Crystal, Symmetry, Theory, Result
SrZnF4, I4/mcm, r2SCAN, density of states effective mass for electrons 0.58 m₀; effective density of states in the conduction band at 300 K 1.1e+19 per cm³; energy separation to the next conduction band 2.61 eV; mh 4.4 m₀; hole DOS effective mass 12 m₀; valence-band effective DOS at 300 K 9.9e+20 per cm³
C15H12ClF2N3O3, P-1, r2SCAN+rVV10, density of states effective mass for electrons 8.3 m₀; effective density of states in the conduction band at 300 K 6e+20 per cm³; energy separation to the next conduction band 0.07 eV; mh 18 m₀; hole DOS effective mass 12 m₀; valence-band effective DOS at 300 K 1.1e+21 per cm³
La2ZnMnO6, R-3, r2SCAN+U, density of states effective mass for electrons 2.9 m₀; effective density of states in the conduction band at 300 K 1.2e+20 per cm³; splitting between the lowest CB and the next like-spin CB 0.50 eV; mh 1.5 m₀; hole DOS effective mass 7.7 m₀; valence-band effective DOS at 300 K 5.3e+20 per cm³
Zn2InGaO5, Cm, r2SCAN, density of states effective mass for electrons 0.24 m₀; effective density of states in the conduction band at 300 K 2.9e+18 per cm³; energy separation to the next conduction band 0.48 eV; mh 47 m₀; hole DOS effective mass 14 m₀; valence-band effective DOS at 300 K 1.3e+21 per cm³
Cm5Tc2O12, C2/m, r2SCAN, density of states effective mass for electrons 15 m₀; effective density of states in the conduction band at 300 K 1.5e+21 per cm³; splitting between the lowest CB and the next like-spin CB 1.01 eV; mh 6.4 m₀; hole DOS effective mass 7.8 m₀; valence-band effective DOS at 300 K 5.5e+20 per cm³
C6H16Br2GeP2, C2/c, r2SCAN+rVV10, density of states effective mass for electrons 1.9 m₀; effective density of states in the conduction band at 300 K 6.5e+19 per cm³; energy separation to the next conduction band 0.16 eV; mh 12 m₀; hole DOS effective mass 13 m₀; valence-band effective DOS at 300 K 1.2e+21 per cm³
MnSc2O4, Fd-3m, r2SCAN+U, density of states effective mass for electrons 1.7 m₀; effective density of states in the conduction band at 300 K 5.3e+19 per cm³; splitting between the lowest CB and the next like-spin CB 0.00 eV; mh 3.7 m₀; hole DOS effective mass 14 m₀; valence-band effective DOS at 300 K 1.4e+21 per cm³
BaLa2In2Se7, Pbam, r2SCAN+rVV10, density of states effective mass for electrons 0.20 m₀; effective density of states in the conduction band at 300 K 2.2e+18 per cm³; energy separation to the next conduction band 0.31 eV; mh 0.58 m₀; hole DOS effective mass 0.74 m₀; valence-band effective DOS at 300 K 1.6e+19 per cm³
Cs4La3NpS8, R-3m, r2SCAN+rVV10, density of states effective mass for electrons 0.46 m₀; effective density of states in the conduction band at 300 K 7.9e+18 per cm³; splitting between the lowest CB and the next like-spin CB 0.03 eV; energy distance to the bottom of the conduction band of opposite spin 0.11 eV; mh 4.0 m₀; hole DOS effective mass 4.2 m₀
Rb2Cu(H2P2O7)2·2H2O, P-1, r2SCAN, density of states effective mass for electrons 16 m₀; effective density of states in the conduction band at 300 K 1.6e+21 per cm³; splitting between the lowest CB and the next like-spin CB 3.10 eV; energy distance to the bottom of the conduction band of opposite spin 3.10 eV; hole DOS effective mass 11 m₀; valence-band effective DOS at 300 K 9.7e+20 per cm³
Ra2ZnBi2, Ibam, r2SCAN+rVV10, density of states effective mass for electrons 1.1 m₀; effective density of states in the conduction band at 300 K 3e+19 per cm³; energy separation to the next conduction band 0.19 eV; mh 0.60 m₀; hole DOS effective mass 1.9 m₀; valence-band effective DOS at 300 K 6.6e+19 per cm³
Na2Zn(PO4)(OH), P21/c, r2SCAN, density of states effective mass for electrons 0.52 m₀; effective density of states in the conduction band at 300 K 9.3e+18 per cm³; energy separation to the next conduction band 1.51 eV; mh 18 m₀; hole DOS effective mass 20 m₀; valence-band effective DOS at 300 K 2.2e+21 per cm³